DFT results

CaHg3F8 in Pm-3m was studied in DFT-r2SCAN (remark: doubtful: two programs disagree under PBEsol), where its mean Gruneisen parameter ⟨γ⟩ (300 K) equals 2.080.